formula	space group	case	theory	work function [eV]
SrPdCuAl	No. 160	(10$\bar{1}$1) face, top layer Cu, then Sr	r2SCAN meta-GGA	3.4